DFT results

r²SCAN+U run on SrAcVO4 in I4mm finished: nearest neighbours (V–O) = 1.95 Å, nearest neighbours (Ac–O) = 2.43 Å, nearest neighbours (Sr–O) = 2.50 Å
r²SCAN+U and HSE06 run on SrCr2SnO6 in R3 (remark: signs depend on the cell's orientation) finished: piezoelectric strain coefficient (d11) = -3.2 pC/N, piezoelectric strain coefficient (d14) = 0.2 pC/N, piezoelectric strain coefficient (d15) = 2.3 pC/N, piezoelectric strain coefficient (d22) = -0.8 pC/N, piezoelectric strain coefficient (d31) = -1.1 pC/N, piezoelectric strain coefficient (d33) = 7.2 pC/N
r2SCAN run on Sc3Cu2Ga7 in R-3m, No. 166 finished: permittivity at 633 nm (ε1) = 3.9, permittivity at 633 nm (ε2) = 34
r²SCAN+U run on NaPbMoF6 in P-31c, No. 163 finished: Curie temperature = 1.3 K, mean field temperature = 1.6 K, Curie Weiss temperature = 1.6 K, magnon bandwidth = 0.37 meV, spin wave stiffness = 2.0 meV Å², exchange stiffness = 0.02 pJ/m
PBEsol+D3(BJ) run on C14H4S12 in P21, -2.4% uniaxial strain along [100], other dimensions held finished: calculated band gap = 1.09 eV
r²SCAN+rVV10+SOC run on CaY3Zr2N6 in C2/m, No. 12, (100)-oriented surface, 21.3 Å thin film (remark: doubtful: it includes the strain energy of another functional's geometry) finished: surface energy = 1.56 J/m2
r2SCAN run on Mg3NbPd12 in P4/mmm, No. 123 finished: unscreened plasma energy of free electrons = 3.71 eV, least unscreened plasma energy over polarisations = 3.09 eV, lowest plasmon = 8.13 eV, plasmonic quality −ε1/ε2 at 633 nm = 0.29, sunlight absorbed by an opaque piece = 37 %, daylight through a 10 nm film = 19 %
r2SCAN run on Sc6IrAl3 in P21/m, No. 11 finished: elastic constant (C44) = 47.1 GPa, elastic constant (C55) = 30.6 GPa, elastic constant (C66) = 54.9 GPa, elastic constant (C15) = -14.2 GPa, elastic constant (C25) = 7.7 GPa, elastic constant (C35) = 7.6 GPa
r²SCAN+D3(BJ)-ATM run on Rb3ClI2 in Immm, No. 71 finished: calculated band gap = 4.46 eV
r2SCAN run on Sc2FeSn6 in Cmmm, No. 65 finished: plasma frequency = 3.41 eV, rms Fermi velocity = 5.42 ×10⁵ m/s, resistivity times mean free path = 24.5 ×10⁻¹⁶ Ω m², lowest plasma frequency = 2.63 eV, highest plasma frequency = 3.96 eV, resistivity times mean free path along best axis = 18.9 ×10⁻¹⁶ Ω m²
HSE06 run on KNOF2 in Pnma, No. 62 finished: calculated band gap = 5.11 eV
r²SCAN+rVV10 run on Pm-3m TbZn(110) on R-3m RbSmO2(10-14) (remark: this method failed a lab check: work of separation) finished: work of separation = 1.14 J/m²
HSEsol run on YI3, atomically thin sheet finished: electron affinity = 3.23 eV
r2SCAN run on MgZnGeO4 in P4122, at 300 K finished: lattice thermal conductivity (a) = 12 W/(m K), lattice thermal conductivity (b) = 12 W/(m K), lattice thermal conductivity (c) = 13 W/(m K)
r²SCAN+U and HSE06 run on CaLaFeTaO6 in Pc, No. 7 finished: static dielectric constant = 24.6
r²SCAN+SOC run on Cs2CrClBr5 in I4mm, No. 107, (001) plane strained biaxially by -2.4% finished: density of states within about 0.2 eV of the Fermi level = 0.556 states/eV per atom, largest spin moment on one atom = 2.863 μB, largest orbital moment on one atom, in size = 0.023 μB
r²SCAN+rVV10 run on Au(111)/ML Bi2Te3 finished: unrelaxed work of separation = 0.772 J/m², spacing = 2.63 Å, work function of the contact = 5.25 eV, change of vacuum level on adding the sheet = -0.778 eV
r²SCAN+rVV10 shifted to the HSE06 gap run on Cs4Rb2BiAs in P-6m2 finished: refractive index at 589 nm (across c) = 1.70, refractive index at 589 nm (along c) = 2.34
r²SCAN+rVV10 with HSE06 band edges run on cubic YN(100)/tetragonal RbAlF4(001) heterointerface finished: valence offset (film less substrate) = 4.02 eV, conduction offset (film less substrate) = -4.58 eV
LDA (VWN) run on SrZrSb in I4/mmm, No. 139, (001) plane strained biaxially by +1.2% finished: calculated band gap = 0.00 eV
HSE06 run on Rb3ZnNi2F9 in P-3m1, No. 164 finished: sizes of the largest moments within atomic spheres (Ni) = 1.76 μB
r2SCAN run on Y2Ni3 in Immm, No. 71 finished: resistivity times mean free path along worst axis = 17.2 ×10⁻¹⁶ Ω m², spin polarisation of current = 9 %
r²SCAN+rVV10 run on In–Ge–As–Se glass (6 at.% In, 6 at.% Ge, 26 at.% As and 62 at.% Se) (remark: a learned potential made the glass) finished: density = 4.552 g/cm³, Young's modulus = 16.779 GPa, mean coordination = 2.587, mean bond length = 2.464 Å, formation energy = -0.141 eV/atom
r2SCAN run on Fe2GeSi in P4/mmm, No. 123 finished: field gradient Vzz (Fe) = 0.35 ×10²¹ V/m², field gradient's asymmetry (Fe) = 0.00, field gradient Vzz (Ge) = -0.24 ×10²¹ V/m², field gradient's asymmetry (Ge) = 0.00, quadrupole coupling size (Ge) = 1.12 MHz, highest NQR line (Ge) = 0.187 MHz